First-principles data

According to HISS, AuSbS₃ (Cmc2₁, #36) has a calculated energy band gap of 1.13 eV. According to vdW-DF-cx, CaLaNi₄As₄ (P4/mmm, #123) has a density of electronic states g(E) within roughly 0.2 eV on either side of the Fermi level of 0.510 states/eV per atom. At the SevenNet-l3i5 (machine-learned potential) level, Pt at the Ir position (site 1 of 3) in Ca₂Ir₄InGe₃ (C222, #21) (1 out of 12) shows a ΔE_sub of -0.37 eV. According to HSE06 with spin–orbit coupling, NiN₂Se₂ (C2/m, #12) has a S (undoped, highest-σ direction, 300 K) of 82 μV K⁻¹, a S (undoped, highest-σ direction, 600 K) of -17 μV K⁻¹, a S (undoped, highest-σ direction, 900 K) of -43 μV K⁻¹, a Seebeck coefficient α without doping (second most conductive axis, T = 600 K) of -33 μV K⁻¹ and a Seebeck coefficient α without doping (second most conductive axis, T = 900 K) of -54 μV K⁻¹. According to r2SCAN meta-GGA, Ca₂RhPtZn(1 1 0) (Imm2, #44) (terminated by half a plane of Zn, with Ca beneath) has an outward relaxation of surface Zn atoms relative to the slab center of -0.20 angstrom. According to r2SCAN meta-GGA, TlPaO₃ (Fd3̄m, #227) has a cell volume per atom of 19.0 Å³ per atom. At the LAK level, VPO5 (C2/c) shows an enthalpy of formation of -2.44 eV per atom. When VPO5 (phase not stated) is measured, the formation enthalpy is -1658.5 kJ/mol, or -2.4556 eV/atom (298 K). According to r²SCAN with spin–orbit coupling, AgCuAl₂Te₄ (I4̄2m, #121) (remark: The undoped crystal's own electrons and holes change the coefficient by 10 μV/K or more up to 10¹⁸ per cm³ at 900 K, and the second set's often at heavier doping and lower temperature too. Those values hang on the gap, and on giving electrons and holes the same relaxation time. r2SCAN usually makes a gap too narrow. HSE06 gives these bands a gap of 1.30 eV) has an intrinsic conductivity per unit relaxation time (σ/τ) at T = 600 K of 0.00049 ×10¹⁸ per Ω m s and an intrinsic conductivity per unit relaxation time (σ/τ) at T = 900 K of 0.020 ×10¹⁸ per Ω m s. At the r2SCAN meta-GGA level, Li₄Ga₃Si₃O₁₂Br (P4̄3n, #218) (for T = 300 K) shows a percentage ratio of third-order to harmonic forces under classical thermal sampling of 15, a four-phonon percentage of the total scattering rate of heat-carrying phonons of 6 and a percentage of lattice thermal conductivity from wave-like tunnelling of 6. At the r²SCAN+rVV10 with HSE06 band edges level, a Te antisite on the Se site in Sb₂TeSe₂ (R3m, #160) (at (0, 0, 0.83) on Wyckoff site 3a, growth optimized to form this defect) shows a formation energy ΔEf with the Fermi level at the center of the bandgap of -0.04 eV. At the r2SCAN meta-GGA level, Zr(SeO3)2 (P21/c) shows a hole effective mass along a direction 3° from [101̄] of 1.2 m_e, a m*h,b of 3.7 m_e and a hole effective mass along a direction 17° from [101] of 15 m_e. At the r2SCAN meta-GGA level, CoRhCuGe (F-43m) shows an average Bader charge of Co of 0.19 e, an average Bader charge of Rh of -0.59 e, an average Bader charge of Cu of 0.16 e and an average Bader charge of Ge of 0.24 e. According to r²SCAN+rVV10, ilmenite-type CuVO₃ (R3̄, #148) has an elastic shear modulus of 44 GPa and an E of 122 GPa. According to HSE06 hybrid DFT, ZnSe (R3m) (+2% biaxial strain in the (0001) plane) has a calculated lowest direct band-gap energy E_dir of 2.160 eV, an elastic strain energy of 7.172 meV atom⁻¹ and an avg. in-plane stress (+ = tension) of 2.409 GPa. Experiment gives unstrained ZnSe (F-43m) a band gap of 2.8 eV (bulk). According to r2SCAN meta-GGA, LaNi₄P₂ (P4₂/mnm, #136) has a real part ε1 of the complex permittivity for 633 nm light of -0.15 and an ε″(633 nm) of 18. At the r2SCAN meta-GGA level, La2Ni3As (Fmmm) shows a plasma frequency ωp of 2.23 eV, a root mean square (RMS) electron velocity on the Fermi surface of 2.85 ×10⁵ m/s, a ρλ of 30.7 ×10⁻¹⁶ Ω m², a smallest principal plasma frequency of 1.98 eV, a Drude plasma energy (maximum over directions) of 2.35 eV and an electrical resistivity times electron mean free path (ρ·λ) for transport along the best axis of 24.9 ×10⁻¹⁶ Ω m².